ordered Cs0.5Rb0.5GaCl4 (R-3) by r²SCAN+rVV10 => average Cs Bader charge 0.89 e, average Rb Bader charge 0.89 e, average Ga Bader charge 1.65 e, average Cl Bader charge -0.63 e
ordered In0.5Ga0.5N (Pmc2_1) by r2SCAN => dominant Raman mode frequency 600 cm^-1, percent area of the most intense Raman band 15, differential Raman cross section per unit volume of the strongest line 180 ×10⁻⁹ per cm per sr, summed Raman efficiency ΣS_i (all peaks) 1200 ×10⁻⁹ per cm per sr, orientationally averaged clamped-ion permittivity 6.72
MnGeON (P4/nmm) by r²SCAN+rVV10 => bulk-to-shear modulus ratio 1.84, compressional wave velocity 4.46 km/s, transverse speed of sound 2.50 km/s, Debye-averaged speed of sound 2.79 km/s, TD 347 K, theoretical minimum κL 0.92 W m-1 K-1
Np3InRb4S8 (R-3m) by r²SCAN+rVV10 => μ_0M_s 0.31 T, spin polarization at EF 82 %
BaCd2Sb2 (Pnma) by G0W0@r²SCAN (with r²SCAN's spin-orbit coupling added) => computed minimum direct band gap (G0W0+SOC) 0.75 eV, lowest direct bandgap relative to the fundamental bandgap (one-shot GW with spin-orbit interaction) 0.19 eV
Hf6CoGa2 (P-62m), neutral Co vacancy, Co-rich by r2SCAN => energy of formation with atoms fixed at their unrelaxed positions 1.79 eV
WSi2O6 (C2/c), (11-1) surface, ending in O over Si, from the bulk band edges by HSE06 => surface electron affinity (EA) 5.0 eV
LiVSi2O6 (P21/c) by r²SCAN+U => energy above hull (E_hull) 0.0 meV atom⁻¹, calculated density 3.38 g/cm³
Hf3MnTe8 (R-3m) by r²SCAN+rVV10 => ħω_p 2.38 eV, root-mean-square Fermi velocity 4.66 ×10⁵ m/s, λ × ρ0 43.5 ×10⁻¹⁶ Ω m², lowest Drude plasma frequency 1.33 eV, maximum Drude plasma frequency 2.76 eV, ρ × λ (best axis) 33.7 ×10⁻¹⁶ Ω m²
CsLi2SbS4 (I-42m) by r²SCAN+rVV10 shifted to the HSE06 gap => energy at which direct absorption first reaches 1 per micrometre 3.66 eV, computed excess of the optical onset over the energy gap 0.38 eV, energy at which direct absorption first reaches 10 per micrometre 3.80 eV, α at 589 nm (direct transitions only) 0.00 per μm, ideal PCE at 0.5 μm absorber thickness (direct transitions only) 0.7 %
YScPdZn (F-43m) by r2SCAN => dNN(Sc–Pd) 2.97 Å, dNN(Y–Pd) 2.97 Å, dNN(Y–Zn) 2.97 Å
HgSe (P6_3/m) by r²SCAN+rVV10 => partial DOS of Hg 5d states at EF per eV and Hg atom 0.002, partial DOS of Se 4p states at EF per eV and Se atom 0.013